Simulation summary

Formula & Space group & Case & Method & Remark & Result \\
\hline
Ruddlesden-Popper F7K3Zn2 & - & (100) biaxial strain, ε = +0.8% & r²SCAN & - & strain energy per atom 0.688 meV per atom; average in-plane stress (σ_xx + σ_yy)/2 (tensile > 0) 0.940 GPa \\
YbHf2Ir3 & P4/mmm & - & r²SCAN & - & magnetic moment 0.00 μB per atom \\
Be2Si2As3P & C2 & (11-1) surface, ending in SiAs over BeAs, from the bulk band edges & HSE06 & - & surface electron affinity χ 4.08 eV \\
Ta0.6Zr0.32Si0.08O2.3 glass & - & - & r2SCAN+rVV10 & a learned potential made the glass; this method failed its lab check; its conductivities tend to be low & 100 K thermal conductivity by the Allen-Feldman (AF) method 0.368 W/mK; 150 K thermal conductivity by the Allen-Feldman (AF) method 0.502 W/mK; 200 K thermal conductivity by the Allen-Feldman (AF) method 0.599 W/mK; 250 K thermal conductivity by the Allen-Feldman (AF) method 0.670 W/mK; 400 K thermal conductivity by the Allen-Feldman (AF) method 0.792 W/mK; 500 K thermal conductivity by the Allen-Feldman (AF) method 0.832 W/mK \\